BaCu₂O₄ (No. 88) / r²SCAN+SOC (remark: The undoped crystal's own electrons and holes change the coefficient by 10 μV/K or more up to 10¹⁸ per cm³ at 600 K and up to 10²⁰ at 900 K, and the second set's often at heavier doping and lower temperature too. Those values hang on the gap, and on giving electrons and holes the same relaxation time. r2SCAN usually makes a gap too narrow. HSE06 gives these bands a gap of 2.22 eV; The holes are so heavy that they may hop rather than move in bands, which the calculation assumes) / intrinsic carrier density at 600 K 3.2e+17 cm⁻³ / intrinsic carrier density at 900 K 1.1e+19 cm⁻³
ZrPdSn (No. 216) / r²SCAN+SOC (remark: The undoped crystal's own electrons and holes change the coefficient by 10 μV/K or more up to 10¹⁹ per cm³ at 600 K and up to 10²⁰ at 900 K, and the second set's often at heavier doping and lower temperature too. Those values, of which some even have their sign reversed, hang on the gap, and on giving electrons and holes the same relaxation time. HSE06 gives these bands a gap of 0.63 eV) / intrinsic carrier density at 300 K 1.8e+15 cm⁻³ / intrinsic carrier density at 600 K 9.3e+17 cm⁻³ / intrinsic carrier density at 900 K 9.7e+18 cm⁻³